First-principles data

[r²SCAN+rVV10] Ca3BiTe (Cmce): elastic tensor component C11 = 48.7 GPa, elastic tensor component C12 = 19.1 GPa, elastic tensor component C13 = 26.4 GPa, elastic tensor component C22 = 82.1 GPa, elastic tensor component C23 = 17.9 GPa, elastic tensor component C33 = 73.7 GPa
[r²SCAN+rVV10] C8H24Cl2CuN4O8 (P-1): elastic tensor component C24 = 1.5 GPa, elastic tensor component C25 = -0.7 GPa, elastic tensor component C26 = -1.2 GPa, elastic tensor component C34 = 1.5 GPa, elastic tensor component C35 = -0.4 GPa, elastic tensor component C36 = -0.1 GPa
[r²SCAN] Ca2YZn9 (R-3m): elastic tensor component C11 = 119 GPa, elastic tensor component C12 = 47.2 GPa, elastic tensor component C13 = 41.7 GPa, elastic tensor component C33 = 133 GPa, elastic tensor component C44 = 42.7 GPa, elastic tensor component C14 = 0.7 GPa
[r²SCAN] Ag2PdF4 (P2_1/c): elastic tensor component C44 = 17.9 GPa, elastic tensor component C55 = 14.0 GPa, elastic tensor component C66 = 16.0 GPa, elastic tensor component C15 = 5.1 GPa, elastic tensor component C25 = 0.5 GPa, elastic tensor component C35 = 11.7 GPa
[r²SCAN] Y2SiAs (Cmcm): elastic tensor component C44 = 35.7 GPa, elastic tensor component C55 = 94.3 GPa, elastic tensor component C66 = 50.0 GPa
[r²SCAN] Y3Cu4Zn2 (Amm2): elastic tensor component C11 = 114 GPa, elastic tensor component C12 = 74.4 GPa, elastic tensor component C13 = 74.7 GPa, elastic tensor component C22 = 119 GPa, elastic tensor component C23 = 60.8 GPa, elastic tensor component C33 = 119 GPa
[r²SCAN] Mg2FeCuGa4 (Amm2): elastic tensor component C44 = 30.0 GPa, elastic tensor component C55 = 42.8 GPa, elastic tensor component C66 = 39.4 GPa
[r²SCAN+rVV10 and r²SCAN] W3MoSe2S6 (P-6m2): elastic tensor component C11 = 238 GPa, elastic tensor component C12 = 55.0 GPa, elastic tensor component C13 = 10.3 GPa, elastic tensor component C33 = 48.9 GPa, elastic tensor component C44 = 15.9 GPa
[r²SCAN] GdAu2Si2 (I4/mmm): elastic tensor component C11 = 193 GPa, elastic tensor component C12 = 63.5 GPa, elastic tensor component C13 = 105 GPa, elastic tensor component C33 = 206 GPa, elastic tensor component C44 = 68.7 GPa, elastic tensor component C66 = 32.1 GPa
[r²SCAN] ScMn2 (Cmcm): elastic tensor component C44 = 51.5 GPa, elastic tensor component C55 = 59.3 GPa, elastic tensor component C66 = 56.9 GPa
[r²SCAN] SrPdZn2Al (Imm2): elastic tensor component C11 = 91.5 GPa, elastic tensor component C12 = 39.2 GPa, elastic tensor component C13 = 64.6 GPa, elastic tensor component C22 = 100 GPa, elastic tensor component C23 = 55.5 GPa, elastic tensor component C33 = 94.0 GPa
[r²SCAN+rVV10] CaCuSbTe3 (P2_1/m): elastic tensor component C46 = 2.1 GPa
[r²SCAN+rVV10] AgCuSe (Cm): elastic tensor component C46 = -5.5 GPa
[r²SCAN] Sr2BiAlS5 (Cmc21): elastic tensor component C11 = 106 GPa, elastic tensor component C12 = 30.6 GPa, elastic tensor component C13 = 31.5 GPa, elastic tensor component C22 = 67.0 GPa, elastic tensor component C23 = 38.7 GPa, elastic tensor component C33 = 66.6 GPa
[r²SCAN+rVV10] C14H20CoSi2 (P2_1): elastic tensor component C46 = 0.2 GPa
[r²SCAN+U] NiSeO2 (P1): elastic tensor component C44 = 28.5 GPa, elastic tensor component C55 = 13.1 GPa, elastic tensor component C66 = 17.3 GPa, elastic tensor component C14 = -8.3 GPa, elastic tensor component C15 = -1.0 GPa, elastic tensor component C16 = -3.0 GPa
[r²SCAN] columbite magnesium niobate: elastic tensor component C11 = 238 GPa, elastic tensor component C12 = 109 GPa, elastic tensor component C13 = 120 GPa, elastic tensor component C22 = 219 GPa, elastic tensor component C23 = 84.6 GPa, elastic tensor component C33 = 274 GPa
[r²SCAN] Zr2Ni2Sb (P4/mbm): elastic tensor component C11 = 238 GPa, elastic tensor component C12 = 91.8 GPa, elastic tensor component C13 = 119 GPa, elastic tensor component C33 = 182 GPa, elastic tensor component C44 = 68.6 GPa, elastic tensor component C66 = 61.7 GPa
[r²SCAN+rVV10] barium hexafluoroarsenate (P1): elastic tensor component C45 = 2.8 GPa, elastic tensor component C46 = 1.0 GPa, elastic tensor component C56 = 0.6 GPa
[r²SCAN] LaPd4Ga6 (P-6m2): elastic tensor component C11 = 160 GPa, elastic tensor component C12 = 100 GPa, elastic tensor component C13 = 94.5 GPa, elastic tensor component C33 = 170 GPa, elastic tensor component C44 = 39.8 GPa
[r²SCAN] ScIrGaAl4 (P4/mmm): elastic tensor component C11 = 241 GPa, elastic tensor component C12 = 34.2 GPa, elastic tensor component C13 = 65.6 GPa, elastic tensor component C33 = 205 GPa, elastic tensor component C44 = 74.5 GPa, elastic tensor component C66 = 46.1 GPa
[r²SCAN] TmZnAl (P6_3/mmc): elastic tensor component C11 = 180 GPa, elastic tensor component C12 = 41.3 GPa, elastic tensor component C13 = 50.2 GPa, elastic tensor component C33 = 99.0 GPa, elastic tensor component C44 = 71.6 GPa
[r²SCAN] Zr2AuC (Cmcm): elastic tensor component C11 = 286 GPa, elastic tensor component C12 = 97.8 GPa, elastic tensor component C13 = 89.9 GPa, elastic tensor component C22 = 276 GPa, elastic tensor component C23 = 121 GPa, elastic tensor component C33 = 313 GPa
[r²SCAN] MnCo3B4 (Pm): elastic tensor component C11 = 470 GPa, elastic tensor component C12 = 176 GPa, elastic tensor component C13 = 176 GPa, elastic tensor component C22 = 482 GPa, elastic tensor component C23 = 228 GPa, elastic tensor component C33 = 338 GPa
[r²SCAN] zinc silicate phase II: elastic tensor component C11 = 186 GPa, elastic tensor component C12 = 131 GPa, elastic tensor component C13 = 131 GPa, elastic tensor component C33 = 193 GPa, elastic tensor component C44 = 71.7 GPa, elastic tensor component C66 = 51.3 GPa
[r²SCAN] Ti4NbGa3 (I4/mmm): elastic tensor component C11 = 229 GPa, elastic tensor component C12 = 43.7 GPa, elastic tensor component C13 = 122 GPa, elastic tensor component C33 = 166 GPa, elastic tensor component C44 = 104 GPa, elastic tensor component C66 = 38.4 GPa
[r²SCAN] Cu3SnS4 (P-43m): elastic tensor component C11 = 104 GPa, elastic tensor component C12 = 69.3 GPa, elastic tensor component C44 = 41.9 GPa
[r²SCAN] La2Zn7Sn (P-4m2): elastic tensor component C11 = 134 GPa, elastic tensor component C12 = 28.6 GPa, elastic tensor component C13 = 58.6 GPa, elastic tensor component C33 = 114 GPa, elastic tensor component C44 = 50.7 GPa, elastic tensor component C66 = 34.1 GPa
[r²SCAN] LaCoRhSn2 (P4/nmm): elastic tensor component C11 = 153 GPa, elastic tensor component C12 = 68.6 GPa, elastic tensor component C13 = 75.0 GPa, elastic tensor component C33 = 128 GPa, elastic tensor component C44 = 45.5 GPa, elastic tensor component C66 = 50.8 GPa
[r²SCAN+rVV10] C10H12O4 (P-1): elastic tensor component C24 = 0.9 GPa, elastic tensor component C25 = 4.7 GPa, elastic tensor component C26 = -0.4 GPa, elastic tensor component C34 = 0.1 GPa, elastic tensor component C35 = -14.0 GPa, elastic tensor component C36 = 0.7 GPa
[r²SCAN] CoGa2Al (Cmcm): elastic tensor component C44 = 62.8 GPa, elastic tensor component C55 = 101 GPa, elastic tensor component C66 = 72.9 GPa
[r²SCAN] Mg6RhAg2 (P-3m1): elastic tensor component C11 = 120 GPa, elastic tensor component C12 = 46.2 GPa, elastic tensor component C13 = 26.2 GPa, elastic tensor component C33 = 129 GPa, elastic tensor component C44 = 22.3 GPa, elastic tensor component C14 = -18.6 GPa